DFT results

We ran DFT-r2SCAN on CsMoF<sub>4</sub> (space group P2<sub>1</sub>/c, No. 14) and found that its unit-cell volume is 890.4 Å³ and its number of formula units Z is 8.
When HfCd (space group P4/nmm, No. 129) is calculated with DFT-r2SCAN, the unit cell volume is 85.16 Å³ and the number of atoms in the cell is 4.
We ran DFT-HSE06 on ZrWB<sub>4</sub> (space group Immm, No. 71) and found that its volume of the unit cell is 111.5 Å³ and its number of formula units Z is 2.
When Hf<sub>4</sub>Zr<sub>2</sub>CoBi<sub>2</sub> (space group Amm2, No. 38) is calculated with DFT (LDA), the volume of the unit cell is 369.2 Å³ and the number of atoms in the cell is 18.
When Hf<sub>3</sub>Sb (space group I-4, No. 82) is calculated with DFT-r2SCAN, the unit-cell volume is 710.7 Å³ and the number of atoms in the cell is 32.
We ran DFT-r2SCAN on Ga<sub>4</sub>P<sub>2</sub>AsSb (space group R3m, No. 160) and found that its unit cell volume (hexagonal axes) is 549.6 Å³ and its number of atoms in the cell is 24.
We ran DFT-r2SCAN on BiPt<sub>3</sub>O<sub>8</sub> (space group P6<sub>3</sub>mc, No. 186) and found that its cell volume V is 324.7 Å³, its number of formula units Z is 2 and its volume per atom is 13.53 Å³.
We ran SevenNet-0 (machine-learned potential) on Zn<sub>3</sub>Sb<sub>2</sub>P<sub>4</sub> (space group P-43m, No. 215) and found that its cell volume (9 atoms) is 208.6 Å³.
When Fe<sub>2</sub>Co<sub>3</sub>O<sub>5</sub> (space group C2/m, No. 12) is calculated with PBE+U, the unit-cell volume (20 atoms) is 203.6 Å³ and the volume per atom is 10.18 Å³.
We ran DFT-r2SCAN on Ba<sub>4</sub>TeSI<sub>2</sub> (space group P2/m, No. 10) and found that its cell volume V (8 atoms) is 324.5 Å³.
When C<sub>15</sub>H<sub>7</sub>N<sub>5</sub>Se (space group P2<sub>1</sub>, No. 4) is calculated with r²SCAN+D4, the unit cell volume is 593.6 Å³ and the number of formula units Z is 2.
When Al<sub>7</sub>As<sub>5</sub>Sb<sub>2</sub> (space group I-4m2, No. 119) is calculated with PET-OMat-S (machine-learned potential), the unit cell volume is 709.8 Å³ and the number of atoms in the cell is 28.
We ran DFT-HSE06 on MgLaAg<sub>2</sub>Zn<sub>2</sub> (space group P-3m1, No. 164) and found that its cell volume V is 128.2 Å³ and its number of formula units Z is 1.
We ran GFN1-xTB (tight binding) on In2PAs (space group P3m1) and found that its volume of the conventional unit cell is 109.0 Å³ and its number of atoms in the cell is 4.
We ran PET-OMat-S (machine-learned potential) on ZnY2Pd3 (space group P4/mmm) and found that its cell volume (Z = 1) is 115.9 Å³.
We ran DFT-r2SCAN on La<sub>2</sub>IrAgZn<sub>4</sub> (space group Amm2, No. 38) and found that its unit-cell volume is 320.6 Å³, its number of atoms in the cell is 16 and its volume per atom is 20.04 Å³.
We ran DFT-r2SCAN on Hf2Rh2Zn (space group P4/mbm) and found that its cell volume is 174.2 Å³ and its number of formula units Z is 2.
We ran DFT-r2SCAN on SrRh<sub>2</sub>Pt<sub>3</sub>Si<sub>3</sub> (space group Cmcm, No. 63) and found that its cell volume (36 atoms) is 617.0 Å³ and its volume per atom is 17.14 Å³.
We ran OFR2 on K2O (space group P42/mnm) and found that its volume of the unit cell (Z = 2) is 151.4 Å³ and its volume per atom is 25.23 Å³.
We ran r²SCAN+rVV10 on Ca<sub>2</sub>InS<sub>2</sub>Br<sub>3</sub> (space group C2/m, No. 12) and found that its cell volume V is 943.4 Å³, its number of formula units Z is 4 and its volume per atom is 29.48 Å³.
When CdC2Br2 (space group R-3m) is calculated with r²SCAN+D4, the cell volume V (hexagonal axes) is 1008 Å³ and the number of formula units Z is 9.
We ran DFT-PBE on hexagonal close-packed Pd and found that its cell volume is 30.68 Å³ and its number of atoms in the cell is 2.
When Cu<sub>2</sub>ZnIn<sub>2</sub>S<sub>5</sub> (space group Cm, No. 8) is calculated with DFT-r2SCAN, the cell volume is 417.8 Å³, the number of atoms in the cell is 20 and the volume per atom is 20.89 Å³.
We ran DFT-r2SCAN on Ag<sub>4</sub>TiTe<sub>4</sub> (space group I-42m, No. 121) and found that its volume of the unit cell is 529.0 Å³ and its number of atoms in the cell is 18.